DFT results

Be2ZrC2 (space group P-3m1) by r²SCAN -> net moment per formula unit 0.00 μB
Bi2Ba5O2 (space group C2/m) by r²SCAN -> total magnetic moment per formula unit 0.00 μB
Ti2TaBa3O9 (space group P4/mmm) by revPBE -> total magnetic moment 0.41 μB per formula unit
EuRhH2 (space group P4/mmm) by r²SCAN -> total spin moment per formula unit 6.90 μB
TcLiRbBr6 (space group P-31c) by r2SCAN+rVV10 -> net moment 0.00 μB/formula unit
tetratitanium heptaoxide (Ti4O7) (space group P-1) by r2SCAN+D3 (remark: in its own antiferromagnetic order) -> magnetic moment per formula unit 0.00 μB
AgNiCo (space group I4mm) by HSE06 (remark: doubtful: the cell isn't fully relaxed; another spin order may be lower) -> total spin moment per formula unit 3.0 μB
RuCr2B2 (space group Cmcm) by PBE -> net magnetic moment 0.48 μB/formula unit
Ca2MnI6 (space group R-3) by optB88-vdW (remark: other calculations of this phase find no net moment) -> total spin moment per formula unit 5.00 μB
EuRbBr3 (space group Pnma) by r²SCAN -> magnetic moment 7.0 μB per formula unit
Mn2Cd2SSe3 (space group P1) by PBEsol -> magnetic moment per formula unit 0.00 μB
SnIn3Nb12 (space group Pmmm) by r²SCAN -> total spin moment 2.10 μB/formula unit
Ca5Pt2Bi (space group I4/mcm) by r²SCAN -> total spin moment per formula unit 0.00 μB
PdMoNa2As2 (space group Pccm) by r²SCAN -> total magnetic moment 0.00 μB per formula unit
Li5O2F3 (space group P-1) by r²SCAN -> magnetic moment 0.00 μB per formula unit
Al2Co3Sc (space group P-3m1) by r²SCAN -> net magnetic moment 0.00 μB per formula unit